First-principles data

According to HSEsol, LiCd2AlS4 in I-42m has a unit cell volume (16 atoms) of 351.0 Å³ and a volume per atom of 21.94 Å³.

At the SevenNet-0 (machine-learned potential) level, CrZn3Ir5 in Imm2 shows a unit-cell volume (Z = 2) of 252.7 Å³.

At the PBE level, VOF in P21/c shows a cell volume (Z = 4) of 134.4 Å³.

According to PET-OMat-S (machine-learned potential), LaTiAl2O6 in I-42m has a cell volume of 206.0 Å³ and a number of formula units Z of 2.